DFT results

## tremolite Ca<sub>2</sub>Mg<sub>5</sub>Si<sub>8</sub>O<sub>22</sub>(OH)<sub>2</sub>
r²SCAN results
isochoric heat capacity (50 K): 49 J/(mol K)
isochoric heat capacity (100 K): 197 J/(mol K)
isochoric heat capacity (200 K): 476 J/(mol K)
isochoric heat capacity (298 K): 648 J/(mol K)
isochoric heat capacity (600 K): 873 J/(mol K)
isochoric heat capacity (1000 K): 955 J/(mol K)
measured: heat capacity = 655.5 J/(mol K) (298 K)

## Mn<sub>3</sub>SeS<sub>3</sub> (I-43m)
r²SCAN results
energy above hull: 51 meV/atom
cohesive energy: 3.92 eV/atom
states at Fermi level: 0.29 per eV per atom
unenhanced Sommerfeld coefficient: 4.83 mJ/(mol K²)
density: 4.27 g/cm³

## Ba2CuO3 (Immm)
PBEsol+DMFT results
electronic heat capacity coefficient γ: 1.986 mJ/(mol K²)

## Pr2BiN (P4/nmm)
r2SCAN+rVV10 results
remark: 4f levels left out
energy above hull: 7 meV/atom
states at Fermi level: 0.13 per eV per atom
unenhanced Sommerfeld coefficient: 1.20 mJ/(mol K²)
density: 7.88 g/cm³
formation energy with spin-orbit coupling: -1.377 eV/atom

## PaCl<sub>4</sub> (protactinium tetrachloride) (I4<sub>1</sub>/amd)
r2SCAN+rVV10 results
isochoric heat capacity (50 K): 45.5 J/(mol K)
isochoric heat capacity (100 K): 82.5 J/(mol K)
isochoric heat capacity (200 K): 110.0 J/(mol K)
isochoric heat capacity (298 K): 117.5 J/(mol K)
isochoric heat capacity (600 K): 123.0 J/(mol K)
isochoric heat capacity (1000 K): 124.0 J/(mol K)

## AgTe<sub>3</sub> (Im-3m)
r2SCAN+rVV10 results
isochoric heat capacity (50 K): 62.0 J/(mol K)
isochoric heat capacity (100 K): 87.2 J/(mol K)
isochoric heat capacity (200 K): 96.4 J/(mol K)
isochoric heat capacity (298 K): 98.0 J/(mol K)
isochoric heat capacity (600 K): 99.2 J/(mol K)
isochoric heat capacity (1000 K): 99.6 J/(mol K)

## RbMnPaSe<sub>3</sub> (Cmcm)
r2SCAN+rVV10 results
energy above hull: 16 meV/atom
cohesive energy: 4.60 eV/atom
states at Fermi level: 0.14 per eV per atom
unenhanced Sommerfeld coefficient: 1.92 mJ/(mol K²)
density: 5.92 g/cm³
formation energy with spin-orbit coupling: -1.383 eV/atom

## MoCo<sub>3</sub>Ga<sub>2</sub> (P4/mmm)
r²SCAN results
energy above hull: 49 meV/atom
cohesive energy: 4.35 eV/atom
states at Fermi level: 0.41 per eV per atom
unenhanced Sommerfeld coefficient: 5.88 mJ/(mol K²)
density: 9.32 g/cm³